DFT results

elemental sulfur (S) (space group C2/c, no. 15) (pressurized to 2 GPa) was studied in rev-vdW-DF2, where its harmonic average of the effective mass of holes over crystal directions equals 1.506 mₑ.
Within EV93, Cd₂HgSeTe₂ (space group P3m1, no. 156) is found to have a harmonic average of the effective mass of holes over crystal directions of 0.132 mₑ.
Within r2SCAN+rVV10, lead tetroxide (Pb₃O₄) (space group Pbam, no. 55) (biaxially strained by +0.5% in the (001) plane) is found to have a harmonic average of the effective mass of holes over crystal directions of 0.464 mₑ, a strain energy E_s of 0.255 meV atom⁻¹ and a half-trace of the in-plane stress tensor (compression negative) of 0.453 GPa.
Within r²SCAN, ZnCdAl₂As₂O₂ (space group P2₁, no. 4) is found to have a harmonic average of the effective mass of holes over crystal directions of 0.631 mₑ, a highest Γ-point phonon frequency of the simulation cell of 677.3 cm-1 and a mixing enthalpy with respect to Pca21 ZnAlAsO and Pca21 CdAlAsO of -3.965 meV atom⁻¹.
Within r²SCAN, silver tetrathioarsenate (Ag₃AsS₄) (space group Pmn2₁, no. 31) (strained +2.25% in shear between [100] and [010]) is found to have a harmonic average of the effective mass of holes over crystal directions of 0.630 mₑ, a strain energy E_s of 0.417 meV atom⁻¹ and a shear stress τ of 0.258 GPa.
monochlorogermane (GeH₃Cl) (space group Cmc2₁, no. 36) was studied in HLE17 (remark: doubtful), where its harmonic average of the effective mass of holes over crystal directions equals 2.206 mₑ.
Within GGA-PBEsol, CaZnSi₂N₄ (space group I4̄, no. 82) (remark: doubtful) is found to have a harmonic average of the effective mass of holes over crystal directions of 3.142 mₑ.
CCl₂F₃I (space group Cmce, no. 64) (ε_[001] = -2.4%, uniaxial) was studied in r2SCAN+D3(BJ), where its harmonic average of the effective mass of holes over crystal directions equals 1.419 mₑ, its strain energy E_s equals 0.268 meV atom⁻¹ and its longitudinal stress in uniaxial tension (+) or compression (−) equals -0.149 GPa.
ScSi₂TaO₈ (space group I4̄, no. 82) was studied in r²SCAN, where its harmonic average of the effective mass of holes over crystal directions equals 1.522 mₑ.
Within GGA-PBEsol, Ca₂ThTe₃S (space group Amm2, no. 38) (remark: doubtful) is found to have a harmonic average of the effective mass of holes over crystal directions of 1.507 mₑ.
Within rev-vdW-DF2, SbS₂ (space group C2/m, no. 12) (remark: doubtful) is found to have a harmonic average of the effective mass of holes over crystal directions of 0.295 mₑ.
Within GGA-PBEsol, Cu₄TiTe₃S (space group Cm, no. 8) is found to have a harmonic average of the effective mass of holes over crystal directions of 0.604 mₑ, a shear modulus (VRH average) of 31.33 GPa, a VRH Young's modulus of 81.50 GPa, a highest Γ-point phonon frequency of the simulation cell of 396.4 cm-1, a mixing enthalpy with respect to I4̄2m Cu₄TiS₄ and I4̄2m Cu₄TiTe₄ of 14.36 meV atom⁻¹ and a ν_VRH of 0.300.
Within AM05, BeMgCd₂Te₃Se (space group Cm, no. 8) is found to have a harmonic average of the effective mass of holes over crystal directions of 0.317 mₑ and a mixing enthalpy with respect to P4̄2m BeMgCd₂Te₄ and P4̄2m BeMgCd₂Se₄ of 12.12 meV atom⁻¹.
Sr₂CdO₃ (space group I4/mmm, no. 139) was studied in EV93 (remark: doubtful), where its harmonic average of the effective mass of holes over crystal directions equals 1.331 mₑ.
BaCdOPo (space group P6₃mc, no. 186) was studied in GGA-PBEsol, where its harmonic average of the effective mass of holes over crystal directions equals 0.190 mₑ, its shear modulus (VRH average) equals 17.29 GPa, its VRH Young's modulus equals 45.28 GPa, its elastic modulus C11 equals 72.56 GPa and its elastic modulus C12 equals 40.05 GPa.
BiSb₅WO₁₂ (space group P1, no. 1) was studied in GGA-PBEsol, where its harmonic average of the effective mass of holes over crystal directions equals 1.036 mₑ, its shear modulus (VRH average) equals 21.02 GPa, its VRH Young's modulus equals 53.41 GPa, its highest Γ-point phonon frequency of the simulation cell equals 836.3 cm-1, its mixing enthalpy with respect to R3̄ Bi₆WO₁₂ and R3̄ Sb₆WO₁₂ equals -1.566 meV atom⁻¹ and its ν_VRH equals 0.271.